Formula & Symmetry & Method & Unit cell volume (Z = 2) [Å³] & Volume per atom [Å³] \\
\hline
Zr2PSe2 & C2/m & r2SCAN+D3(BJ) & 222.4 & 22.24 \\